We ran PBE+U on Zn10Ir3Eu2 [P4/mbm] and found that its unit-cell volume (30 atoms) is 538.2 Å³ and its volume per atom is 17.94 Å³.

We ran GGA-PBEsol on Ni5CoSi6 [Pmm2] and found that its unit-cell volume (Z = 1) is 134.8 Å³.

We ran HSE12s on InZn3Zr2 [Pmm2] and found that its unit-cell volume (6 atoms) is 111.7 Å³.

When InAlPAs [Pmm2] is calculated with PET-OMAD-S (machine-learned potential), the unit-cell volume (4 atoms) is 96.13 Å³.

When Na2CsP [Fm-3m] is calculated with r²SCAN, the unit-cell volume (16 atoms) is 434.7 Å³.

We ran LDA on Ga2SeTe2 [C2/m] and found that its unit-cell volume is 515.8 Å³, its number of formula units Z is 4 and its volume per atom is 25.79 Å³.

We ran GGA-PBEsol on vacancy-ordered double perovskite Rb2TeBr6 [Fm-3m] and found that its unit-cell volume (Z = 4) is 1230 Å³.

We ran r2SCAN+rVV10 on ZnIrNbMg [F-43m] and found that its unit-cell volume is 249.5 Å³ and its number of formula units Z is 4.

We ran GGA-PBEsol on KNi2Se2 [I4/mmm] and found that its unit-cell volume (10 atoms) is 191.1 Å³.

We ran r2SCAN+rVV10 on Ga2MnS4 [I-4] and found that its unit-cell volume (Z = 2) is 300.0 Å³.

When PtSi [P6_3mc] is calculated with GGA-PBE, the unit-cell volume is 78.70 Å³, the number of formula units Z is 2 and the volume per atom is 19.68 Å³.

We ran r²SCAN on MoSi2O7 [Cc] and found that its unit-cell volume is 587.6 Å³ and its number of atoms in the cell is 40.

When VLaO3 [Imma] is calculated with r²SCAN, the unit-cell volume (20 atoms) is 240.2 Å³.

We ran r²SCAN on L12 Rh3Ta and found that its unit-cell volume is 57.92 Å³ and its number of formula units Z is 1.

We ran r2SCAN+D3(BJ)-ATM on ZrPtZn [P-62m] and found that its unit-cell volume is 155.0 Å³ and its number of atoms in the cell is 9.

When Ta4MnFe [P4/mmm] is calculated with r²SCAN, the unit-cell volume (Z = 1) is 93.60 Å³.